At the DFT-PBEsol level, cubic Cr2As (space group Fm-3m, no. 225) (remark: not the ground state) shows a cell volume V (Z = 4) of 175.9 Å³. According to r2SCAN+SOC, orthorhombic Cu3Al5 (space group Amm2, no. 38) has a unit cell volume (Z = 2) of 224.7 Å³. According to DFT (r2SCAN), hexagonal Sr3OsN3 (space group P63/m, no. 176) has a conventional cell volume (14 atoms) of 277.8 Å³. According to DFT (r2SCAN), TiTaNiAu (space group P4mm) has a volume of the unit cell (Z = 1) of 61.70 Å³. According to DFT-PBEsol, calcite-type NaNO3 has a volume of the conventional unit cell (hexagonal axes) of 372.2 Å³ and a number of formula units Z of 6. According to WC, cubic NaSrTiBiO6 (space group F-43m, no. 216) has a unit cell volume (Z = 4) of 516.4 Å³ and a volume per atom of 12.91 Å³. At the DFT-PBEsol level, orthorhombic Y4Cd4AlGa3 (space group Imm2, no. 44) shows a cell volume of 521.4 Å³ and a number of formula units Z of 2. At the DFT (r2SCAN) level, MgHfF6 (space group R-3) shows a volume of the unit cell (hexagonal axes, 24 atoms) of 361.0 Å³. According to PET-OMAD-S (machine-learned potential), orthorhombic NbInPb (space group Cmcm, no. 63) has a unit cell volume of 258.7 Å³ and a number of formula units Z of 4. According to r2SCAN+rVV10, monoclinic Mg2InAl3Te4Se4 (space group P2, no. 3) has a unit cell volume of 411.5 Å³ and a number of atoms in the cell of 14. According to vdW-DF-cx, hexagonal AlBN2 (space group P-6m2, no. 187) has a unit-cell volume (4 atoms) of 46.64 Å³. According to r2SCAN+rVV10, hexagonal MoAgAsS (space group P-6m2, no. 187) has a conventional cell volume of 145.1 Å³ and a number of formula units Z of 2. At the DFT (r2SCAN) level, tetragonal NaBaAlWO6 (space group P42/mmc, no. 131) shows a volume of the unit cell of 232.4 Å³ and a number of atoms in the cell of 20. According to DFT-PBEsol, tetragonal CrIrAu2 (space group P4/mmm, no. 123) has a unit cell volume of 60.92 Å³ and a number of formula units Z of 1. According to DFT (LDA), HgMgZnS2Se (space group Pm) has a cell volume V (12 atoms) of 275.0 Å³ and a volume per atom of 22.92 Å³. According to DFT (r2SCAN), HfZr2NbN4 (space group I-4m2) has a cell volume of 185.6 Å³ and a number of formula units Z of 2. At the CHGNet 0.3.0 (machine-learned potential) level, monoclinic CdCo3O4 (space group Pm, no. 6) (remark: not the ground state) shows a unit cell volume (8 atoms) of 106.9 Å³. According to MACE-MPA-0 (machine-learned potential), tetragonal Mg3Au4Ga (space group P4/mmm, no. 123) has a unit cell volume of 143.2 Å³ and a number of formula units Z of 1. According to DFT-PBEsol, RbNaTeBr4Cl2 (space group C2) has a unit cell volume of 653.9 Å³ and a number of formula units Z of 2. According to DFT-PBEsol, Sr2Cd6Sn3 (space group P-62m) has a volume of the unit cell (11 atoms) of 290.7 Å³. According to PET-OMat-S (machine-learned potential), tetragonal Al2PBi (space group I-42d, no. 122) has a volume of the conventional unit cell of 418.9 Å³ and a number of formula units Z of 4. According to DFT (r2SCAN), hexagonal SrCo2Al9 (space group P6/mmm, no. 191) has a unit cell volume (12 atoms) of 207.6 Å³. At the r2SCAN+rVV10 level, cubic Mo3Au (space group Pm-3n, no. 223) shows a conventional cell volume (Z = 2) of 125.9 Å³. According to DFT (r2SCAN), hexagonal BaIn2P2 (space group P63/mmc, no. 194) has a cell volume (10 atoms) of 281.5 Å³.